Computed values

Crystal, Space group, Method, Wavenumber of the highest-lying longitudinal polar phonon [1/cm]
Mg2Sn2As3P, No. 5, r2SCAN and r2SCAN+rVV10, 360
Cu3VTe3Se, No. 160, r²SCAN, 331
CoCl2·H2O, No. 33, r2SCAN+U+rVV10 and HSE06, 3648
ordered Hg0.25Cd0.75Te, No. 215, r2SCAN and r2SCAN+rVV10, 161
AmI2, P21/c, r2SCAN+rVV10 and HSE06, 122
LaBiO2Te, No. 107, r²SCAN, 495
high-pressure clinoenstatite (magnesium metasilicate), -, r²SCAN, 1139
ErVO4, I41/a, r²SCAN, 920
C6H4CdN4S2, P21/m, r2SCAN and r2SCAN+rVV10, 3192
tetragonal CsN3, I4/mcm, r²SCAN, 2143
NaFe(SeO4)2, No. 12, r2SCAN+U and HSE06, 996
lithium hexathiohypodiphosphate, No. 164, r²SCAN, 609